Calculations on IrZn4 (C2/c) with r2SCAN meta-GGA yield a shear modulus of 54.0 GPa, a Young's modulus of 143 GPa, a Poisson ratio of 0.33, a density of 11 g/cm³, a hydrostatic bulk modulus of 137 GPa and a universal anisotropy index of 0.35.
With r2SCAN meta-GGA, we obtain for a (011) slab of Y7Au2Te2 (Imm2) (Y termination above Y and Te) a work function of 2.82 eV.